VMn3 (#221) / DFT-r2SCAN / softest optical mode frequency at q = 0 (negative if unstable): 159.3 cm⁻¹